Ba3Cu2Sb4Zn2 (P-3m1, trigonal) was studied in r2SCAN+rVV10, where its Re(ε) at 633 nm equals 13 and its dielectric loss factor ε″ at 633 nm wavelength equals 19.